Computed values

PBEsol gives orthorhombic ZrNb3Si4 (space group Pmm2, orthorhombic) a unit-cell volume of 127.6 Å³, a number of atoms in the cell of 8 and a volume per atom of 15.95 Å³.
r²SCAN+U gives monoclinic CuNiCoO4 (space group C2/m, monoclinic) a volume of the unit cell of 267.7 Å³ and a number of atoms in the cell of 28.
PBEsol predicts that trigonal RuCo2Ag (space group P3m1, trigonal) has a volume of the conventional unit cell (4 atoms) of 51.29 Å³.
r2SCAN gives orthorhombic Hf3CO2 (space group Immm, orthorhombic) a unit cell volume (Z = 2) of 145.3 Å³.
SCAN predicts that γ-Ge3N4 has a volume of the unit cell (56 atoms) of 556.2 Å³.
HSE06 gives orthorhombic MgNiTh2N4 (space group Pmm2, orthorhombic) a volume of the conventional unit cell (8 atoms) of 119.2 Å³ and a volume per atom of 14.90 Å³.
r²SCAN+rVV10 predicts that tetragonal KLiAgSbSe4 (space group I-4, tetragonal) has a unit cell volume of 437.1 Å³ and a number of formula units Z of 2.
r²SCAN+U predicts that Pt2CrTiO6 (space group Cmmm) has a unit cell volume of 225.2 Å³ and a number of formula units Z of 2.